* cubic diamond (carbon), chromium at an interstitial site: HSE (2+/+) CTL above the VBM 0.37 eV, (2+/+) CTL below the CBM 4.94 eV, (+/0) CTL above the VBM 1.33 eV, (+/0) CTL below the CBM 3.98 eV, (0/−) CTL above the VBM 3.81 eV, (0/−) CTL below the CBM 1.50 eV
* NbTiMoSe6 (P3m1), on the lattice of NbTiMoS6: rVV10 density of electronic states g(E) within roughly 0.2 eV on either side of the Fermi level 0.427 states/eV per atom
* Re4Al7Ge (P4mm): r2SCAN, from the Fermi surface direction-averaged plasma frequency 3.06 eV
* Ba3Te2O9 (P63/mmc): BSE on r2SCAN X-ray linear dichroism (XLD) at the oxygen K edge 1.42 Mb, Bethe-Salpeter exciton binding energy Eb of the first O 1s absorption peak 1.9 eV
* CsRb2Ir3S6 (Cm), -2% biaxial strain in the (001) plane: mBJ theoretical direct band gap 2.083 eV
* Bi8Al7Cr(BO3)16(10-1) surface (P1): r²SCAN (remark: perhaps lowered by a distortion) surface energy per unit area 0.91 J/m2
* Sc6TeO12 (R-3): r²SCAN energy above hull (E_hull) 0.0 meV per atom, cohesive energy 6.52 eV per atom, density 4.53 g/cc, ΔHf (incl. SOC) -3.327 eV per atom
* YNiCuGa2 (I-4m2): r²SCAN theoretical energy gap 0.00 eV